Computed values

formula; space group; method; result
Ni6Pd2Pt; P42/mnm; r2SCAN; "nearest neighbours (Ni–Ni) 2.43 Å; nearest neighbours (Ni–Pd) 2.53 Å; nearest neighbours (Ni–Pt) 2.59 Å"
tetragonal GaMn2Ti; #123; r2SCAN; "nearest neighbours (Mn–Ga) 2.62 Å; nearest neighbours (Mn–Ti) 2.62 Å"